Computed values

tetragonal AgCd₂InSe₄ in I-42m
functional: r²SCAN+rVV10
modulus of rigidity: 13 GPa
Young modulus: 37 GPa